{"compound": "CoCu2Ga7", "space_group": "P4/mnc", "system": "slab: large", "method": "RPBE", "remark": "−0.90 eV on another face", "adsorption energy of CO calculated with the RPBE functional [eV]": -1.93}